We ran r2SCAN+rVV10, harmonic on rhombohedral NaSn2(AsO4)3 (space group R-3, #148) (element: Sn) and found that its ω_upper/ω_lower of the lowest phonon gap (r2SCAN, 1 if none) is 1.09, its r2SCAN ZPE is 74.1 meV per atom, its vibrational entropy S_vib at 298 K (r2SCAN) is 374 J/(mol K), its Sn phonon band center from r2SCAN is 213 cm-1, its mean force constant of Sn (r2SCAN) is 454 N/m and its square root of the one-axis MSD of tin atoms at 0 K calculated with the r²SCAN functional is 0.0325 angstrom. When monoclinic LiAuF4 (space group C2/c, #15) (element: Au) is calculated with r2SCAN, harmonic, the ω_upper/ω_lower of the lowest phonon gap (r2SCAN, 1 if none) is 1.2, the r2SCAN ZPE is 52.3 meV per atom, the vibrational entropy S_vib at 298 K (r2SCAN) is 157.8 J/(mol K), the Au phonon band center from r2SCAN is 146 cm-1, the mean force constant of Au (r2SCAN) is 582 N/m and the square root of the one-axis MSD of gold atoms at 0 K calculated with the r²SCAN functional is 0.0347 angstrom. When Pd2CuZn (space group Fm-3m) (element: Cu) is calculated with r2SCAN, harmonic, the ω_upper/ω_lower of the lowest phonon gap (r2SCAN, 1 if none) is 1, the r2SCAN ZPE is 28.6 meV per atom, the vibrational entropy S_vib at 298 K (r2SCAN) is 139.2 J/(mol K), the Cu phonon band center from r2SCAN is 173 cm-1, the mean force constant of Cu (r2SCAN) is 121 N/m and the square root of the one-axis MSD of copper atoms at 0 K calculated with the r²SCAN functional is 0.0423 angstrom. We ran r2SCAN, harmonic on trigonal Li2PbF6 (space group P-31m, #162) (element: Pb) and found that its ω_upper/ω_lower of the lowest phonon gap (r2SCAN, 1 if none) is 1, its r2SCAN ZPE is 52.9 meV per atom, its vibrational entropy S_vib at 298 K (r2SCAN) is 207.0 J/(mol K), its Pb phonon band center from r2SCAN is 139 cm-1, its mean force constant of Pb (r2SCAN) is 461 N/m and its square root of the one-axis MSD of lead atoms at 0 K calculated with the r²SCAN functional is 0.0308 angstrom. We ran r2SCAN, harmonic on NaTm2AgTe4 (space group C2/m) (element: Ag) and found that its ω_upper/ω_lower of the lowest phonon gap (r2SCAN, 1 if none) is 1, its r2SCAN ZPE is 17.0 meV per atom, its vibrational entropy S_vib at 298 K (r2SCAN) is 396.0 J/(mol K), its Ag phonon band center from r2SCAN is 30 cm-1 and its mean force constant of Ag (r2SCAN) is 8 N/m. When HoMgO3 (space group Pnma) (element: O) is calculated with r2SCAN, harmonic, the ω_upper/ω_lower of the lowest phonon gap (r2SCAN, 1 if none) is 1, the r2SCAN ZPE is 58.4 meV per atom, the vibrational entropy S_vib at 298 K (r2SCAN) is 104.5 J/(mol K), the centroid of the r2SCAN partial phonon DOS of O is 373 cm-1, the mean force constant of O (r2SCAN) is 143 N/m and the square root of the one-axis MSD of oxygen atoms at 0 K calculated with the r²SCAN functional is 0.0572 angstrom. We ran r2SCAN+rVV10, harmonic on tetragonal LiBF4 (space group I4_1/a, #88) and found that its ω_upper/ω_lower of the lowest phonon gap (r2SCAN, 1 if none) is 1.09, its r2SCAN ZPE is 84.6 meV per atom and its vibrational entropy S_vib at 298 K (r2SCAN) is 112.8 J/(mol K). We ran r2SCAN, harmonic on orthorhombic RbPdTlP2 (space group Cmcm, #63) (element: Rb) and found that its ω_upper/ω_lower of the lowest phonon gap (r2SCAN, 1 if none) is 1.72, its r2SCAN ZPE is 25.4 meV per atom, its vibrational entropy S_vib at 298 K (r2SCAN) is 227.5 J/(mol K), its Rb phonon band center from r2SCAN is 63 cm-1 and its mean force constant of Rb (r2SCAN) is 23 N/m. We ran r2SCAN+rVV10, harmonic on hexagonal RbAgS (space group P6_3/mmc, #194) and found that its ω_upper/ω_lower of the lowest phonon gap (r2SCAN, 1 if none) is 1.16, its r2SCAN ZPE is 22.6 meV per atom and its vibrational entropy S_vib at 298 K (r2SCAN) is 129.0 J/(mol K). When tetragonal CoNiBe3 (space group I4mm, #107) (element: Ni) is calculated with r2SCAN, harmonic, the ω_upper/ω_lower of the lowest phonon gap (r2SCAN, 1 if none) is 1.31, the r2SCAN ZPE is 72.8 meV per atom, the vibrational entropy S_vib at 298 K (r2SCAN) is 78.0 J/(mol K), the Ni phonon band center from r2SCAN is 220 cm-1, the mean force constant of Ni (r2SCAN) is 187 N/m and the square root of the one-axis MSD of nickel atoms at 0 K calculated with the r²SCAN functional is 0.038 angstrom.